* K2NiFeO4 (I-4, no. 82), start: HSE06: spin-polarised G₀W₀@HSE06 onset of empty d states above EC in HSE06-based G0W0 0.00 eV
* LiMnFe2O4 (P-1, no. 2), start: HSE06: spin-polarised G₀W₀@HSE06 onset of empty d states above EC in HSE06-based G0W0 0.00 eV
* Ni6SiO8 (Fm-3m, no. 225), start: HSE06: spin-polarised G₀W₀@HSE06 onset of empty d states above EC in HSE06-based G0W0 0.14 eV
* BaCrF6 (C2/m, no. 12): spin-polarised G₀W₀@HSE06 onset of empty d states above EC in HSE06-based G0W0 0.00 eV